orthorhombic platinum diselenide (Pbca, orthorhombic)
functional: r2SCAN+rVV10
ΔE_hull: 133 meV atom⁻¹
cohesive energy (E_coh): 4.15 eV atom⁻¹
crystal density: 8.53 g/cm^3
formation energy E_f calculated with spin–orbit coupling (SOC): -0.284 eV atom⁻¹
observed: PtSe2 (P-3m1): density 9.53 g/cm³

Rh2ZnGa (Fm-3m)
functional: DFT-r2SCAN
shear modulus μ: 96.1 GPa
elastic modulus: 250 GPa
Poisson's ratio σ: 0.30
crystal density: 10.6 g/cm^3
modulus of hydrostatic compression: 209 GPa
Ranganathan–Ostoja-Starzewski anisotropy index: 0.13

RbScTiBr6 (C2/c)
functional: r2SCAN+U+rVV10
ΔE_hull: 34 meV atom⁻¹
crystal density: 3.53 g/cm^3

tetragonal Au4Si (I-42m, tetragonal), spin polarization neglected
functional: DFT-r2SCAN
crystal density: 15.03 g/cm^3
cohesive energy (E_coh): 3.69 eV atom⁻¹
D(EF): 0.098 per eV per atom